Computed values

formula & space group & case & method & result \\
\hline
intermetallic CdRh2Zn & Fm-3m & - & mBEEF & DOS within ~0.2 eV of EF 0.598 states/eV per atom \\
calcium titanium copper germanide CaTiCu2Ge & I-4m2 & at the lattice parameters of CaTiIr2Ge & hybrid DFT (HSE06) & DOS within ~0.2 eV of EF 0.334 states/eV per atom \\
intermetallic Pd2In3 & P-3m1 & biaxial ε∥ = -1.6%, (0001) plane & TM & DOS within ~0.2 eV of EF 0.275 states/eV per atom \\
barium zinc oxide Ba3ZnO & Pm-3m & - & DFT (LDA) & DOS within ~0.2 eV of EF 1.035 states/eV per atom \\
calcium gold copper phosphide Ca2AuCuP2 & P-6m2 & - & vdW-DF2 & DOS within ~0.2 eV of EF 0.108 states/eV per atom \\
In2B3NSb4 & R3m & - & DFT (PBEsol) & DOS within ~0.2 eV of EF 0.277 states/eV per atom \\
FeNiCu2 & I-4m2 & - & WC & DOS within ~0.2 eV of EF 0.889 states/eV per atom; mean carrier speed at the Fermi energy 2.580 10⁵ m/s; spin polarization near EF -64.18 %; maximum atom-resolved spin moment 2.765 μB \\
SnGe5 & Imm2 & - & WC & DOS within ~0.2 eV of EF 0.038 states/eV per atom \\